Computed values

Calculations on Y2RuIrGa (space group #44) with r2SCAN (remark: metallic, and in good metals electrons carry most of the heat) yield a bulk over shear modulus of 3.32, a longitudinal sound speed of 4.43 km/s, a transverse sound speed of 2.05 km/s, a mean sound speed of 2.31 km/s, a Debye temperature of 254 K and a minimum lattice thermal conductivity of 0.64 W/(m K).
Calculations on cubic arsenic(III) oxide with r2SCAN+rVV10 yield a bulk over shear modulus of 1.29, a longitudinal sound speed of 2.71 km/s, a transverse sound speed of 1.67 km/s, a mean sound speed of 1.85 km/s, a Debye temperature of 217 K and a minimum lattice thermal conductivity of 0.52 W/(m K). Experimentally, As4O6 (phase not stated) has a Debye temperature of 140 K (measured at about half the Debye temperature).
With r2SCAN, we obtain for Ti4Co4Si7 (space group #139) (remark: metallic, and in good metals electrons carry most of the heat) a bulk over shear modulus of 1.50, a longitudinal sound speed of 8.27 km/s, a transverse sound speed of 4.91 km/s, a mean sound speed of 5.44 km/s, a Debye temperature of 696 K and a minimum lattice thermal conductivity of 1.9 W/(m K).
With r2SCAN, we obtain for lithium metatantalate (space group #160) a bulk over shear modulus of 3.10, a longitudinal sound speed of 6.19 km/s, a transverse sound speed of 2.94 km/s, a mean sound speed of 3.31 km/s, a Debye temperature of 427 K and a minimum lattice thermal conductivity of 1.3 W/(m K). As measured, LiTaO3 (R3c) has a longitudinal speed of sound of 6.19 km/s and a Debye temperature of 452 K (single crystal, diffraction). As measured, LiTaO3 (trigonal, R3c) has a transverse speed of sound of 3.514 km/s (298 K, Hill average of measured adiabatic single-crystal elastic constants).
Calculations on Rh3Si2 (space group #164) with r2SCAN (remark: metallic, and in good metals electrons carry most of the heat) yield a bulk over shear modulus of 2.28, a longitudinal sound speed of 6.38 km/s, a transverse sound speed of 3.36 km/s, a mean sound speed of 3.75 km/s, a Debye temperature of 466 K and a minimum lattice thermal conductivity of 1.3 W/(m K).
With r2SCAN, we obtain for LaZnSbO (space group #166) a bulk over shear modulus of 3.53, a longitudinal sound speed of 3.90 km/s, a transverse sound speed of 1.77 km/s, a mean sound speed of 1.99 km/s, a Debye temperature of 212 K and a minimum lattice thermal conductivity of 0.53 W/(m K).
Calculations on CoRhAsO6 (space group #163) with r2SCAN+U yield a bulk over shear modulus of 1.89, a longitudinal sound speed of 6.74 km/s, a transverse sound speed of 3.76 km/s, a mean sound speed of 4.18 km/s, a Debye temperature of 574 K and a minimum lattice thermal conductivity of 1.7 W/(m K).
Calculations on microcline (KAlSi3O8) with r2SCAN yield a bulk over shear modulus of 2.09, a longitudinal sound speed of 6.44 km/s, a transverse sound speed of 3.48 km/s, a mean sound speed of 3.88 km/s, a Debye temperature of 480 K and a minimum lattice thermal conductivity of 1.3 W/(m K). When it is measured, the longitudinal speed of sound is 5.7 km/s (microcline, mean value for mineral), the transverse speed of sound is 3260 m/s (microcline, isotropic average, natural mineral) and the Debye temperature is 551 K (microcline, from elastic constants).
Calculations on barium aluminum pentafluoride (space group #19) with r2SCAN yield a bulk over shear modulus of 1.65, a longitudinal sound speed of 4.28 km/s, a transverse sound speed of 2.48 km/s, a mean sound speed of 2.75 km/s, a Debye temperature of 345 K and a minimum lattice thermal conductivity of 0.91 W/(m K).
With r2SCAN+rVV10, we obtain for Cs2Y2Bi2S (space group #139) (remark: metallic, and in good metals electrons carry most of the heat) a bulk over shear modulus of 1.99, a longitudinal sound speed of 2.91 km/s, a transverse sound speed of 1.59 km/s, a mean sound speed of 1.78 km/s, a Debye temperature of 157 K and a minimum lattice thermal conductivity of 0.30 W/(m K).
With r2SCAN, we obtain for Mn2NiCuSb2 (space group #160) (remark: metallic, and in good metals electrons carry most of the heat) a bulk over shear modulus of 1.98, a longitudinal sound speed of 4.79 km/s, a transverse sound speed of 2.63 km/s, a mean sound speed of 2.93 km/s, a Debye temperature of 333 K and a minimum lattice thermal conductivity of 0.82 W/(m K).
With r2SCAN, we obtain for Ba4PtF (space group Cmcm) a bulk over shear modulus of 2.13, a longitudinal sound speed of 2.48 km/s, a transverse sound speed of 1.33 km/s, a mean sound speed of 1.49 km/s, a Debye temperature of 124 K and a minimum lattice thermal conductivity of 0.23 W/(m K).
With r2SCAN, we obtain for BaAl4O7 (space group #62) a bulk over shear modulus of 1.59, a longitudinal sound speed of 6.37 km/s, a transverse sound speed of 3.73 km/s, a mean sound speed of 4.13 km/s, a Debye temperature of 515 K and a minimum lattice thermal conductivity of 1.3 W/(m K).
Calculations on Hf3NbGa2 (space group Cmmm) with r2SCAN (remark: metallic, and in good metals electrons carry most of the heat) yield a bulk over shear modulus of 2.15, a longitudinal sound speed of 4.28 km/s, a transverse sound speed of 2.29 km/s, a mean sound speed of 2.56 km/s, a Debye temperature of 287 K and a minimum lattice thermal conductivity of 0.70 W/(m K).
With r2SCAN, we obtain for In4GaSn5 (space group #65) (remark: metallic, and in good metals electrons carry most of the heat) a bulk over shear modulus of 11.8, a longitudinal sound speed of 2.70 km/s, a transverse sound speed of 0.74 km/s, a mean sound speed of 0.85 km/s, a Debye temperature of 85 K and a minimum lattice thermal conductivity of 0.27 W/(m K).
With r2SCAN, we obtain for Sr2ZrPd3As4 (space group #115) (remark: metallic, and in good metals electrons carry most of the heat) a bulk over shear modulus of 2.83, a longitudinal sound speed of 4.26 km/s, a transverse sound speed of 2.09 km/s, a mean sound speed of 2.34 km/s, a Debye temperature of 253 K and a minimum lattice thermal conductivity of 0.62 W/(m K).
With r2SCAN, we obtain for Ca2CoNi3As4 (space group #115) (remark: metallic, and in good metals electrons carry most of the heat) a bulk over shear modulus of 2.23, a longitudinal sound speed of 5.21 km/s, a transverse sound speed of 2.76 km/s, a mean sound speed of 3.08 km/s, a Debye temperature of 363 K and a minimum lattice thermal conductivity of 0.93 W/(m K).
With r2SCAN+U, we obtain for MnIn3O6 (space group R-3) a bulk over shear modulus of 2.56, a longitudinal sound speed of 6.18 km/s, a transverse sound speed of 3.13 km/s, a mean sound speed of 3.51 km/s, a Debye temperature of 451 K and a minimum lattice thermal conductivity of 1.3 W/(m K).
With r2SCAN+rVV10, we obtain for AgGa5Se8 (space group #111) a bulk over shear modulus of 2.09, a longitudinal sound speed of 3.63 km/s, a transverse sound speed of 1.96 km/s, a mean sound speed of 2.19 km/s, a Debye temperature of 225 K and a minimum lattice thermal conductivity of 0.50 W/(m K).
With r2SCAN, we obtain for NiCu8Au2 (space group C2/m) (remark: metallic, and in good metals electrons carry most of the heat) a bulk over shear modulus of 3.69, a longitudinal sound speed of 4.39 km/s, a transverse sound speed of 1.96 km/s, a mean sound speed of 2.21 km/s, a Debye temperature of 283 K and a minimum lattice thermal conductivity of 0.86 W/(m K).
Calculations on Mg2Pd8Sb (space group #12) with r2SCAN (remark: metallic, and in good metals electrons carry most of the heat) yield a bulk over shear modulus of 3.53, a longitudinal sound speed of 4.44 km/s, a transverse sound speed of 2.01 km/s, a mean sound speed of 2.27 km/s, a Debye temperature of 270 K and a minimum lattice thermal conductivity of 0.75 W/(m K).
With r2SCAN, we obtain for Ca3MgAu2 (space group #71) (remark: metallic, and in good metals electrons carry most of the heat) a bulk over shear modulus of 2.51, a longitudinal sound speed of 3.43 km/s, a transverse sound speed of 1.75 km/s, a mean sound speed of 1.96 km/s, a Debye temperature of 196 K and a minimum lattice thermal conductivity of 0.43 W/(m K).
With r2SCAN, we obtain for AgPt2Se3 (space group #164) a bulk over shear modulus of 2.83, a longitudinal sound speed of 3.08 km/s, a transverse sound speed of 1.51 km/s, a mean sound speed of 1.69 km/s, a Debye temperature of 183 K and a minimum lattice thermal conductivity of 0.45 W/(m K).
With r2SCAN, we obtain for aluminum orthovanadate (space group #63) a bulk over shear modulus of 1.61, a longitudinal sound speed of 7.81 km/s, a transverse sound speed of 4.55 km/s, a mean sound speed of 5.05 km/s, a Debye temperature of 681 K and a minimum lattice thermal conductivity of 1.9 W/(m K).